According to PET-OMat-S (machine-learned potential), SrCoAsO₂ in P4/mmm, tetragonal has a unit cell volume (5 atoms) of 78.58 Å³ and a volume per atom of 15.72 Å³.

At the r2SCAN+rVV10 level, BiMnSe3 in P21/m shows a unit cell volume (10 atoms) of 252.6 Å³ and a volume per atom of 25.26 Å³.

At the B3LYP level, Heusler Ni₂HfGa shows a unit cell volume of 228.5 Å³ and a number of atoms in the cell of 16.

According to HSE06 hybrid DFT, ilmenite CdTiO3 in R-3 has a unit cell volume (hexagonal axes) of 353.4 Å³ and a number of formula units Z of 6.

According to MACE-MPA-0 (machine-learned potential), AgSeO₃ in P2₁/m, monoclinic has a unit cell volume of 272.1 Å³ and a number of atoms in the cell of 20.

According to PW91, MnP-type NiSi in Pnma, orthorhombic has a unit cell volume (Z = 4) of 98.02 Å³ and a volume per atom of 12.25 Å³.

At the r2SCAN meta-GGA level, KNaPuF₆ in P3̄1c, trigonal shows a unit cell volume of 333.7 Å³, a number of formula units Z of 2 and a volume per atom of 18.54 Å³.

According to r2SCAN meta-GGA, ordered Mg₀.₂₅Zn₀.₇₅Se in P4̄3m, cubic has a unit cell volume (8 atoms) of 188.8 Å³.

At the PET-MAD-S 1.6 (machine-learned potential) level, Al₄B₃Sb₃As₄ in R3m, rhombohedral shows a unit cell volume (hexagonal axes) of 887.9 Å³ and a number of formula units Z of 3.

At the DFT-LDA level, GeSSe in P2/m, monoclinic shows a unit cell volume of 121.0 Å³ and a number of atoms in the cell of 6.

According to DFT (PBEsol), Ni₂AlSi₂ in P3̄m1, trigonal has a unit cell volume (5 atoms) of 62.53 Å³.

At the MACE-MPA-0 (machine-learned potential) level, BaFeSn₂O₆ in P4/mmm, tetragonal shows a unit cell volume (10 atoms) of 138.4 Å³.

According to Stillinger-Weber (force field), Zn5SeTe4 in Imm2 has a unit cell volume of 544.0 Å³ and a number of formula units Z of 2.

At the r2SCAN+rVV10 level, C5H7BClNO2 in Pc shows a unit cell volume of 339.3 Å³ and a number of atoms in the cell of 34.

At the PBE+U level, Fe₄Co₅Zn₃O₁₆ in P4̄m2, tetragonal shows a unit cell volume (Z = 1) of 289.8 Å³ and a volume per atom of 10.35 Å³.

According to PET-OMAD-S (machine-learned potential), chalcopyrite LiInTe₂ has a unit cell volume of 518.3 Å³, a number of formula units Z of 4 and a volume per atom of 32.39 Å³.

At the r2SCAN+rVV10 level, ilmenite-type CaPbO₃ in R3̄, rhombohedral shows a unit cell volume (hexagonal axes, Z = 6) of 429.0 Å³.

According to r2SCAN+rVV10, GdZrSb in I4/mmm, tetragonal has a unit cell volume (Z = 4) of 306.7 Å³.

At the r2SCAN+D3(BJ) level, Ni3GeTe2 in P63/mmc shows a unit cell volume (12 atoms) of 214.7 Å³.

According to DFT-LDA, ordered AlTe₀.₂₅Se₀.₂₅S₀.₅ in Pm, monoclinic has a unit cell volume of 200.0 Å³ and a number of atoms in the cell of 8.

According to rev-vdW-DF2, Ga₂Bi₂Te₅ in P3̄m1, trigonal has a unit cell volume (9 atoms) of 274.1 Å³.

At the r2SCAN meta-GGA level, La4CoAl in F-43m shows a unit cell volume of 2683 Å³, a number of atoms in the cell of 96 and a volume per atom of 27.95 Å³.

According to r2SCAN meta-GGA, Sr2P in I4/mmm has a unit cell volume of 372.6 Å³ and a number of formula units Z of 4.

According to PET-MAD-S 1.6 (machine-learned potential), TiMo in Imma, orthorhombic has a unit cell volume (Z = 4) of 130.4 Å³ and a volume per atom of 16.31 Å³.

At the EAM (force field) level, ordered Zr₀.₅Ti₀.₅Ni₂ in Cmmm, orthorhombic (remark: doubtful: it relaxed to a cell whose proportions differ from the given one's by over 8%) shows a unit cell volume of 160.1 Å³, a number of atoms in the cell of 12 and a volume per atom of 13.34 Å³.

According to r2SCAN meta-GGA, Pt₃Cr₃Te₄ in Cmmm, orthorhombic has a unit cell volume of 471.4 Å³ and a number of formula units Z of 2.

According to GFN1-xTB (tight binding), Sn₃Si₅ in R3m, rhombohedral has a unit cell volume (hexagonal axes) of 617.4 Å³ and a number of formula units Z of 3.

According to HSE06 hybrid DFT, Nb3Ru6AlNi2 in Immm has a unit cell volume of 335.4 Å³, a number of formula units Z of 2 and a volume per atom of 13.98 Å³.

At the r2SCAN+rVV10 level, Ag₂MnSe₃S in P2₁/c, monoclinic shows a unit cell volume (Z = 8) of 1163 Å³.

According to r2SCAN meta-GGA, Hf2AlB6 in P6/mmm has a unit cell volume (9 atoms) of 84.87 Å³.

At the r2SCAN meta-GGA level, NbSi in Pnma, orthorhombic shows a unit cell volume (Z = 4) of 122.9 Å³ and a volume per atom of 15.36 Å³.

At the PBEsol+U level, BaSrUNiO6 in F-43m shows a unit cell volume (Z = 4) of 549.1 Å³ and a volume per atom of 13.73 Å³.